Simulation summary

rMS-RPBEl run on Ge5Si4C3 (space group Pm) (remark: doubtful: it includes the strain energy of another functional's geometry) finished: formation energy per atom = 0.41 eV per atom
DFT-r2SCAN run on RuTi₂O₆ (space group Pbcn, orthorhombic) finished: ρ_calc = 5.22 g/cc, ΔE vs. competing phases = 67 meV atom⁻¹, E_coh = 6.18 eV per atom